Ba2ZrTe2S2 in I4/mmm (temp. 600 K) was studied in r2SCAN+rVV10, where its median v_g of heat-carrying phonons along the κ_max direction equals 2.0 km/s and its median heat-carrier lifetime in the most thermally conductive direction equals 2.4 ps.
Within DFT-r2SCAN, Ba2YCu5S6 in C2/m (temp. 300 K) is found to have a median velocity of phonons carrying heat along the worst-conducting direction of 1.5 km/s and a τ_median of heat carriers along the axis of smallest κ of 11 ps.
Within DFT-r2SCAN, Ti2InN in P63/mmc (temp. 600 K) is found to have a median velocity of phonons carrying heat along the worst-conducting direction of 2.7 km/s and a τ_median of heat carriers along the axis of smallest κ of 21 ps.
NaCd2Zn2P3 in R-3m (temp. 300 K) was studied in DFT-r2SCAN, where its median v_g of heat-carrying phonons along the κ_max direction equals 1.7 km/s and its median heat-carrier lifetime in the most thermally conductive direction equals 6.7 ps.
Within r2SCAN+U, wolframite-type manganese molybdate (temp. 300 K) is found to have a median v_g of heat-carrying phonons along the κ_max direction of 2.3 km/s and a median heat-carrier lifetime in the most thermally conductive direction of 3.4 ps.
Within r2SCAN+U, BaFe2(PO4)2 in P1 (temp. 600 K) is found to have a median v_g of heat-carrying phonons along the κ_max direction of 2.1 km/s and a median heat-carrier lifetime in the most thermally conductive direction of 1.7 ps.
Within r2SCAN+rVV10, 4H-SnSe2 in P63mc (at 300 K) is found to have a median v_g of heat-carrying phonons along the κ_max direction of 2.0 km/s and a median heat-carrier lifetime in the most thermally conductive direction of 10 ps.
ScZr3Sb2 in I4mm (temp. 300 K) was studied in DFT-r2SCAN, where its median velocity of phonons carrying heat along the worst-conducting direction equals 2.3 km/s and its τ_median of heat carriers along the axis of smallest κ equals 41 ps.